| compound | space group | functional | remark | result |
|---|---|---|---|---|
| CsBaBr3 | #167 | PET-OMAD-S (machine-learned potential) | - | cell volume V (hexagonal axes) 1339 Å³; number of atoms in the cell 30; volume per atom 44.65 Å³ |
| ScPt7 | #65 | DFT (r2SCAN) | - | volume of the conventional unit cell 745.0 Å³; number of atoms in the cell 48; volume per atom 15.52 Å³ |
| Zn5S2Se2Te | #119 | hybrid DFT (HSE06) | - | unit cell volume 458.0 Å³; number of atoms in the cell 20; volume per atom 22.90 Å³ |
| VRh2Ga | #225 | PET-OMat-S (machine-learned potential) | - | volume of the conventional unit cell 224.0 Å³; number of atoms in the cell 16 |
| LiGeP | R3m | hybrid DFT (HSE06) | - | cell volume V (hexagonal axes) 169.4 Å³; number of atoms in the cell 9 |
| Ba3Te2O9 | #167 | r²SCAN+rVV10 | - | unit cell volume (hexagonal axes, 84 atoms) 1256 Å³ |
| wurtzite mercury sulfide | - | r²SCAN+rVV10 | - | cell volume 102.5 Å³; number of formula units Z 2; volume per atom 25.62 Å³ |
| SrCa3Zn8 | #156 | DFT (r2SCAN) | - | cell volume V 241.7 Å³; number of formula units Z 1 |
| Lu2PdC3 | #129 | DFT (r2SCAN) | - | cell volume V (12 atoms) 173.5 Å³ |
| Pt3NiSi4 | #11 | DFT (r2SCAN) | - | cell volume (16 atoms) 228.7 Å³ |
| GeIn3SbS7 | P3m1 | rVV10 | - | volume of the unit cell 279.1 Å³; number of formula units Z 1 |
| Ca3ZnSn2 | #62 | DFT (r2SCAN) | - | unit cell volume (24 atoms) 697.7 Å³ |
| LaCrTeO6 | #163 | DFT (r2SCAN) | - | unit cell volume (Z = 2) 241.2 Å³; volume per atom 13.40 Å³ |
| Ti2CS MAX phase | - | DFT (r2SCAN) | - | unit cell volume (Z = 2) 99.68 Å³ |
| AlB3N4 | #25 | DFT-LDA | - | unit cell volume (8 atoms) 77.25 Å³ |
| magnesium hydride | #205 | DFT (PBE) | - | conventional cell volume 112.0 Å³; number of atoms in the cell 12 |
| BaNiIn | P63/mmc | MACE-MPA-0 (machine-learned potential) | - | conventional cell volume 176.6 Å³; number of atoms in the cell 6 |
| beta-lead(II) oxide | #57 | rev-vdW-DF2 | - | unit-cell volume 157.2 Å³; number of formula units Z 4 |
| CuScSe2 | #12 | DFT (r2SCAN) | - | conventional cell volume (16 atoms) 332.2 Å³ |
| CaZn2O3 | #119 | DFT (r2SCAN) | - | cell volume V (Z = 2) 162.3 Å³ |
| Ca4SiGe | R-3m | DFT (r2SCAN) | - | volume of the unit cell (hexagonal axes) 554.0 Å³; number of atoms in the cell 18; volume per atom 30.78 Å³ |
| KAgSbCl6 | #5 | DFT-LDA | doubtful: it relaxed to a cell whose proportions differ from the given one's by over 8% | unit cell volume 492.5 Å³; number of formula units Z 2 |
| HfNb2N3 | #139 | DFT (PBE) | - | cell volume (Z = 2) 134.1 Å³ |
| RbBiRu2O6 | #123 | MACE-MPA-0 (machine-learned potential) | - | cell volume V 127.9 Å³; number of atoms in the cell 10; volume per atom 12.79 Å³ |
| Cr2CuAs2 | P3m1 | r²SCAN+rVV10 | - | conventional cell volume (Z = 1) 83.85 Å³; volume per atom 16.77 Å³ |
| Sc4FeRh | #15 | DFT (r2SCAN) | - | volume of the unit cell 478.8 Å³; number of atoms in the cell 24 |
| MgO | F-43m | DFT-LDA | - | conventional cell volume (Z = 4) 92.60 Å³; volume per atom 11.57 Å³ |
| B3P2Sb | I-4m2 | PET-OMat-S (machine-learned potential) | - | volume of the conventional unit cell 165.0 Å³; number of formula units Z 2 |
| Si3O4F4 | #19 | DFT (r2SCAN) | - | unit cell volume 650.8 Å³; number of atoms in the cell 44 |
| Ba2SH2 | #139 | B1WC | - | cell volume 217.8 Å³; number of atoms in the cell 10 |
| Hf2TaMo3 | #35 | DFT (PBEsol) | - | volume of the unit cell 208.5 Å³; number of formula units Z 2 |
| Ga4SnC4 | #186 | DFT (r2SCAN) | - | unit-cell volume (18 atoms) 236.5 Å³; volume per atom 13.14 Å³ |